DFT results

r2SCAN predicts that cubic CsF6Ga2 (space group Fd-3m, #227) has a conventional cell volume of 1166 Å³, a number of atoms in the cell of 72 and a volume per atom of 16.19 Å³.

r2SCAN predicts that cinnabar HgTe (space group P3121) has a conventional cell volume of 196.4 Å³ and a number of atoms in the cell of 6.

PBE gives AuVS2 (space group P-6m2) a conventional cell volume of 68.08 Å³, a number of formula units Z of 1 and a volume per atom of 17.02 Å³.

PET-OMat-S (machine-learned potential) gives Hf3Pb (space group Pm-3m) a conventional cell volume of 89.72 Å³, a number of formula units Z of 1 and a volume per atom of 22.43 Å³.

r2SCAN predicts that Sr12Cu6In (space group Im-3) has a conventional cell volume of 1339 Å³, a number of atoms in the cell of 38 and a volume per atom of 35.23 Å³.

r2SCAN predicts that tetragonal FeNi4 (space group I4/m, #87) has a conventional cell volume of 107.7 Å³, a number of formula units Z of 2 and a volume per atom of 10.77 Å³.

r²SCANh predicts that orthorhombic CrHoO3 has a conventional cell volume of 214.4 Å³ and a number of atoms in the cell of 20.

PBE gives hexagonal CdSe a conventional cell volume of 119.5 Å³ and a number of formula units Z of 2.

r2SCAN predicts that triclinic MoNd2O14Te4 (space group P-1, #2) has a conventional cell volume of 677.5 Å³ and a number of formula units Z of 2.

SevenNet-l3i5 (machine-learned potential) predicts that SrTi2SnO6 (space group P4/mmm) has a conventional cell volume of 123.3 Å³ and a number of formula units Z of 1.

EAM (force field) predicts that orthorhombic FeNi2Pd (space group Pmm2, #25) has a conventional cell volume (8 atoms) of 97.82 Å³.

r²SCANh gives triclinic IrNbO40Sn14Ti4 (space group P-1, #2) a conventional cell volume of 694.2 Å³ and a number of formula units Z of 1.

optB88-vdW predicts that cubic CaCoH6Na (space group F-43m, #216) has a conventional cell volume (Z = 4) of 332.6 Å³.

PBEsol gives rhombohedral As3Ga2In3P2 (space group R3m, #160) a conventional cell volume (hexagonal axes, 30 atoms) of 745.9 Å³.

EAM (force field) gives monoclinic Au5Mo (space group P2/m, #10) a conventional cell volume (Z = 1) of 102.8 Å³.

SCAN predicts that YAl2 (space group Fd-3m) has a conventional cell volume of 484.1 Å³ and a number of atoms in the cell of 24.